Calculated properties

With r2SCAN, we obtain for CaGaAlSe2S2 in P21 (-0.8% biaxial strain in the (010) plane) (remark: doubtful: two programs disagree under PBEsol) a calculated band gap of 1.66 eV.

With G0W0 with spin-orbit coupling, we obtain for monoclinic gallium sesquioxide a calculated band gap of 4.85 eV. When it is measured, the band gap is 4.9 eV (direct).

Calculations on SiSSe in C2/m with M06-SX yield a calculated band gap of 3.49 eV.

With r2SCAN, we obtain for MgCu2HfTe4 in I-42m a calculated band gap of 1.14 eV.

Calculations on Au5Li in P-62m with HSEsol yield a calculated band gap of 0.00 eV.

With HSE06, we obtain for K2SrPa2O7 in I4/mmm a calculated band gap of 5.17 eV.

Calculations on a 2D slab of HfSbTe4 in C2/m (1 layer) with HSE03 yield a calculated band gap of 0.00 eV.

Calculations on CeCo4B4 in P42/nmc with r2SCAN yield a calculated band gap of 0.00 eV.

Calculations on Al8C2S7O in Cm (-0.75% biaxial strain in the (010) plane) with PBEsol yield a calculated band gap of 1.88 eV.

With HSE06, we obtain for ScMo2O6 in P42/mnm a calculated band gap of 0.00 eV.

With HSE06, we obtain for CuPdZnGa in F-43m a calculated band gap of 0.00 eV.

With r2SCAN, we obtain for MgRu2O6 in P42/mnm a calculated band gap of 0.23 eV.

Calculations on BiSeI in P21/m with HSE06+D3 yield a calculated band gap of 1.92 eV. In experiments on BiSeI (Pnma), the optical gap is 1.32 eV (light polarised E perpendicular to c).

With HSE06, we obtain for Rb3TeO3F3 in R3 (on the lattice of Cs3TeO3F3) a calculated band gap of 4.29 eV.

With HSE06, we obtain for NiAs-type magnesium telluride a calculated band gap of 1.50 eV. In the lab, MgTe (phase not stated) shows a band gap of 3.6 eV.

With r2SCAN+U, we obtain for CsSrNpBr6 in P-31c a calculated band gap of 2.86 eV.

With HSE06, we obtain for CsH2AsO3S in Cm a calculated band gap of 4.89 eV.

Calculations on Au2InSn in Cm with LDA yield a calculated band gap of 0.00 eV.

With r2SCAN, we obtain for Ba2CaPd4Ge3 in P-4m2 a calculated band gap of 0.00 eV.

With r2SCAN, we obtain for Sr2BiAlO5 in P21 a calculated band gap of 3.70 eV.

Calculations on Ba4TiRuO8 in Cmmm (-0.5% uniaxial strain along [010]) with HSE06 yield a calculated band gap of 1.73 eV.

With RS-DDH, we obtain for Mg2ZrPbO6 in R3 (on the lattice of Mg2ZrSnO6) a calculated band gap of 4.26 eV.

With HSE06, we obtain for LiCaUS4 in Imma a calculated band gap of 2.37 eV.

With HSE12s, we obtain for Si5C3 in R3m a calculated band gap of 0.00 eV.

With r2SCAN, we obtain for ScZr3Ru4 in R-3m a calculated band gap of 0.00 eV.

Calculations on K3ZnB5O10 in P21/c with HSE06 yield a calculated band gap of 6.10 eV.

With GW (G₀W₀@r2SCAN), we obtain for AgVO2(SeO3) in Pbcm a calculated band gap of 2.19 eV.

Calculations on Ca11AlBi9 in Iba2 with r2SCAN+rVV10 yield a calculated band gap of 0.96 eV.

Calculations on KCe2Br7 in Cmmm with HSE06 yield a calculated band gap of 4.23 eV.

Calculations on Y2Zn3Ge in Fmmm with r2SCAN yield a calculated band gap of 0.00 eV.

With HSE06, we obtain for MgMn2S4 in I41/amd a calculated band gap of 0.00 eV.

With HSE06, we obtain for NpP2O7 in Pa-3 a calculated band gap of 3.79 eV.